DFT results

formula & symmetry & case & theory & remark & result \\
\hline
Li10Ni27Sn3O40 & #1 & - & r2SCAN+U & the magnetic order is undecided & largest atomic magnetic moment 1.70 Bohr magnetons \\
orthorhombic antiperovskite Ba3GeO & - & - & DFT (r2SCAN) & - & density 5.35 g/cm3; energy relative to competing phases -29 meV/atom; cohesive energy 4.08 eV atom⁻¹ \\
ThPt2Al2 & #139 & - & DFT-PBE & - & formation energy -1.1 eV atom⁻¹ \\
Na5Li4Ca3O4 & P-3m1 & - & DFT (r2SCAN) & - & mean atomic volume 19 Å^3/atom \\
Zn2FeInO5 & #194 & - & r2SCAN+U & - & stabilisation energy of the lowest-energy order found (collinear or non-collinear) with respect to the candidate's own magnetic order 15.3 meV per magnetic atom; energy gain of noncollinear order at fixed geometry 18.6 meV per magnetic atom; angle between the closest noncollinear magnetic moments 120 °; stabilisation energy of non-collinear magnetic order with respect to the lowest-energy collinear order 15.3 meV per magnetic atom; energy lowering from the most stable planar or collinear to a non-coplanar spin structure 0.0 meV per magnetic atom; EFM − E_min (minimum over collinear and non-collinear orders) 220 meV per magnetic atom \\
AlBN2 & #8 & +1% biaxial strain in the (001) plane, other dimensions held & DFT (LDA) & - & E_strained − E_unstrained 3.023 meV/atom; direction-averaged in-plane stress σip (positive for tension) 5.424 GPa \\
Pb4SnSe5 & #166 & - & r2SCAN+rVV10 & - & incompressibility 54 GPa \\
K4PtH2 & R-3m & - & hybrid DFT (HSE06) & - & theoretical minimum direct band gap 2.70 eV; density 2.51 g/cm3 \\
cesium hexabromobismuthate(III) & #15 & - & r2SCAN+rVV10 & - & density 4.51 g/cm3; energy relative to competing phases 8 meV/atom; cohesive energy 3.00 eV atom⁻¹ \\
Li2MgH4 & Imma & - & DD-RSH-CAM & - & theoretical bandgap energy 5.5 eV \\
LiSi2As3 & #36 & temperature: 300, grain: 50 & DFT (r2SCAN) & - & phonon thermal conductivity along the c axis at 300 K from r2SCAN Boltzmann transport calculations 16.12 W/mK; r2SCAN lattice thermal conductivity for 50 nm grains normalized to the bulk value at 300 K 37 % \\
Sr2NCl & R-3m & - & DFT (LDA) & - & theoretical direct band gap 1.629 eV \\